Crystal & Symmetry & System & Functional & Result \\
\hline
1T-platinum diselenide & - & -1.2% biaxial strain in the (0001) plane & PBE+D3(BJ) & lowest ω_opt(Γ) (< 0 if imaginary) 162.0 cm^-1 \\
cooperite (platinum monosulfide) & - & - & DFT-PBEsol & lowest ω_opt(Γ) (< 0 if imaginary) 107.7 cm^-1; lattice thermal conductivity (κ_xx + κ_yy + κ_zz)/3 at 300 K 57.38 W/m-K; in-plane (⊥ c) lattice thermal conductivity at 300 K 58.17 W/m-K; κ_L,c(300 K) 55.81 W/m-K; isotropic average of the lattice thermal conductivity tensor at 300 K in the absence of isotopic disorder 59.54 W/m-K \\
ScNbH2 & No. 47 & +3.6% biaxial strain in the (100) plane & DFT-PBE & lowest ω_opt(Γ) (< 0 if imaginary) 142.3 cm^-1 \\
TaVC2 & P-6m2 & - & DFT-PBEsol & lowest ω_opt(Γ) (< 0 if imaginary) 253.1 cm^-1 \\